Simulation summary

Q: What does r²SCAN+rVV10 give for Zr2Ga3 (#43)?
A: The magnetic moment per formula unit is 0.00 μB.

Q: What does LDA give for Sc6Mg2Zn (I4/mmm)?
A: The magnetic moment per formula unit is 0.00 μB.

Q: What does r2SCAN give for Y2Ta2O5N2 (#141)?
A: The magnetic moment per formula unit is 0.00 μB.

Q: What does r2SCAN give for LaClF2 (Cmcm)?
A: The magnetic moment per formula unit is 0.00 μB.

Task: estimate the r2SCAN result for CuSi2P3 (#36).
Answer: magnetic moment per formula unit 0.00 μB

Q: What does r2SCAN give for Hf2TiCrN4 (#10)?
A: The magnetic moment per formula unit is 0.00 μB.

Task: estimate the PW91 result for RuMnO4 (Cmmm) (remark: doubtful).
Answer: magnetic moment per formula unit 1.42 μB

Q: What does r2SCAN give for MnNi3Si8 (#221) (remark: the magnetic order is undecided)?
A: The magnetic moment per formula unit is 1.03 μB.

Q: What does r²SCAN+rVV10 give for Bi2OS2 (P4/nmm)?
A: The magnetic moment per formula unit is 0.00 μB.

Q: What does r²SCAN+rVV10 give for ReCl6 (#148)?
A: The magnetic moment per formula unit is 1.00 μB.

Q: What does r²SCAN+rVV10 give for Ir7Pt (#225)?
A: The magnetic moment per formula unit is 0.00 μB.

Task: estimate the r²SCAN+rVV10 result for Cs2Ba17Ti2O20 (#99).
Answer: magnetic moment per formula unit 0.00 μB